Within TM, CdIn2O4 in P-42m, No. 111 is found to have a volume of the unit cell of 122.1 Å³ and a number of formula units Z of 1.

Within DFT (LDA), Li2BaMg2Ga2 in R-3m is found to have a volume of the unit cell (hexagonal axes, 21 atoms) of 474.3 Å³.

Within MACE-MPA-0 (machine-learned potential), InB3N4 in P-4m2, No. 115 is found to have a volume of the unit cell (Z = 1) of 63.58 Å³.

ordered Cd0.25Zn0.75Se0.25S0.5Te0.25 in Imm2, No. 44 was studied in Stillinger-Weber (force field), where its volume of the unit cell (32 atoms) equals 767.0 Å³.

Within r2SCAN+rVV10, MgGa2Se4 in I-4 is found to have a volume of the unit cell of 351.1 Å³ and a number of formula units Z of 2.

SiGeO4 in P63mc was studied in SevenNet-0 (machine-learned potential), where its volume of the unit cell equals 229.6 Å³ and its number of formula units Z equals 2.

Ag3TeO3F3 in R3 was studied in DFT-PBEsol, where its volume of the unit cell (hexagonal axes, Z = 3) equals 425.9 Å³.

W3MoTe8 in Pmm2, No. 25 was studied in PBE+D3(BJ), where its volume of the unit cell equals 290.9 Å³ and its number of formula units Z equals 1.

Within r2SCAN+rVV10, TiMoReSe6 in P3m1, No. 156 is found to have a volume of the unit cell (9 atoms) of 188.2 Å³ and a volume per atom of 20.91 Å³.

Within DFT-PBEsol, MgScCu2Ag2 in Imm2 is found to have a volume of the unit cell (12 atoms) of 196.3 Å³.

CrSiS3 in Cmce, No. 64 was studied in DFT-PBE, where its volume of the unit cell equals 884.4 Å³ and its number of atoms in the cell equals 40.

BaPtTe in I41md, No. 109 was studied in SCAN+rVV10, where its volume of the unit cell equals 337.8 Å³ and its number of formula units Z equals 4.

Within DFT-r2SCAN, Ba2PdSbO6 in Fm-3m, No. 225 is found to have a volume of the unit cell of 550.8 Å³, a number of atoms in the cell of 40 and a volume per atom of 13.77 Å³.

CmCrPo2O in C2/m was studied in DFT-r2SCAN, where its volume of the unit cell equals 480.4 Å³ and its number of atoms in the cell equals 20.

Within DFT-r2SCAN, B1 ScAs is found to have a volume of the unit cell of 164.1 Å³ and a number of formula units Z of 4.

TaCuAl in Amm2, No. 38 was studied in DFT-r2SCAN, where its volume of the unit cell equals 344.4 Å³ and its number of formula units Z equals 8.

Within DFT-r2SCAN, Cd5HgS5Te in P3m1 is found to have a volume of the unit cell (Z = 1) of 323.4 Å³.

Within DFT-r2SCAN, Gd6MgCoCu in Immm is found to have a volume of the unit cell of 981.7 Å³, a number of formula units Z of 4 and a volume per atom of 27.27 Å³.

Within PBE+D3(BJ), GeGa4Te7 in P-3m1, No. 164 is found to have a volume of the unit cell (12 atoms) of 310.6 Å³ and a volume per atom of 25.88 Å³.

Cs2CdGeSe4 in I-42m was studied in HSE06+D3, where its volume of the unit cell (16 atoms) equals 487.7 Å³.

Within DFT-HSE06, Bi7O5F11 in C2, No. 5 (remark: it relaxed far from the starting structure) is found to have a volume of the unit cell of 698.7 Å³ and a number of formula units Z of 2.

Bi3InS6 in R3m, No. 160 was studied in r2SCAN+rVV10, where its volume of the unit cell (hexagonal axes, Z = 3) equals 756.0 Å³.

Ti2Os in P-3m1, No. 164 was studied in SevenNet-l3i5 (machine-learned potential), where its volume of the unit cell (6 atoms) equals 92.66 Å³.

Within r2SCAN+U+rVV10, KVBr2F2 in P4/mmm, No. 123 is found to have a volume of the unit cell (6 atoms) of 132.0 Å³.

Within vdW-DF-cx, Mg2SnS3O in Cm, No. 8 is found to have a volume of the unit cell (Z = 2) of 298.2 Å³.

Within DFT-PBEsol, Sc2AsPO8 in I-4m2, No. 119 is found to have a volume of the unit cell of 265.2 Å³ and a number of formula units Z of 2.

Li2MnO2 in P-3m1 was studied in DFT-r2SCAN, where its volume of the unit cell (Z = 1) equals 45.40 Å³ and its volume per atom equals 9.080 Å³.

Within DFT-PBEsol, CrCdO6I in P-31c, No. 163 is found to have a volume of the unit cell of 217.9 Å³ and a number of formula units Z of 2.

KRbCo4Se4 in Cmmm was studied in HSE12s (remark: doubtful), where its volume of the unit cell equals 462.3 Å³ and its number of atoms in the cell equals 20.

Within DFT-PBEsol, Lu2Mn3NiGe4 in C222, No. 21 is found to have a volume of the unit cell of 310.1 Å³ and a number of atoms in the cell of 20.

Within DFT-HSE06, monoclinic Cu2SiS3 is found to have a volume of the unit cell of 427.9 Å³ and a number of formula units Z of 4.

Within MACE-MPA-0 (machine-learned potential), Zr2InAl in I-4m2, No. 119 is found to have a volume of the unit cell of 165.9 Å³ and a number of formula units Z of 2.